LuScV2O8 in I-4m2 by r2SCAN meta-GGA => unit cell volume (24 atoms) 293.7 Å³
cadmium(II) sulfide in P4/nmm by r2SCAN+rVV10 => unit-cell volume 86.60 Å³, number of formula units Z 2
HfCoH3 in Cmcm by GGA-PBE => volume of the conventional unit cell 155.0 Å³, number of formula units Z 4
Ba3SrTa2O9 in P63/mmc by r2SCAN meta-GGA => conventional cell volume (30 atoms) 498.3 Å³
BaOsRhP2 in I-4m2 by HSEsol => volume of the conventional unit cell (Z = 2) 193.3 Å³
Ba3SrTi2Re2O12 in P63/mmc by r2SCAN meta-GGA => unit cell volume (40 atoms) 521.6 Å³
Ti6Co5Ir in Immm by PET-OMat-S (machine-learned potential) => cell volume 327.8 Å³, number of formula units Z 2
NbNi9Al2 in P4/mmm by PET-MAD-S 1.6 (machine-learned potential) => cell volume (12 atoms) 135.8 Å³
orthorhombic strontium difluoride by GGA-PBEsol => unit cell volume 174.3 Å³, number of formula units Z 4
LiBa2Si3 in P6/mmm by GGA-PBE => unit cell volume (12 atoms) 324.1 Å³
MoGeSi in I4mm by GGA-PBEsol => unit cell volume 84.36 Å³, number of formula units Z 2
Cs3Ca2F7 in P4/mmm by r2SCAN+rVV10 => unit cell volume (24 atoms) 474.2 Å³
CuTiO2 in R-3m by WC => cell volume V (hexagonal axes) 131.8 Å³, number of formula units Z 3
Cs3CaMg2Br9 in P-3m1 by r2SCAN+rVV10 => conventional cell volume (Z = 1) 483.9 Å³
TiTaRe2 in Fm-3m by r2SCAN meta-GGA => unit cell volume (Z = 4) 249.6 Å³
Rh3Sn in Pmmn by r2SCAN meta-GGA => cell volume V 121.0 Å³, number of formula units Z 2